First-principles data

LaLuZn4 (space group F-43m) was studied in r2SCAN, where its unit-cell volume (Z = 4) equals 463.4 Å³.

In2Al5Sb6As (space group R3m) was studied in r2SCAN, where its unit-cell volume (hexagonal axes) equals 1265 Å³ and its number of atoms in the cell equals 42.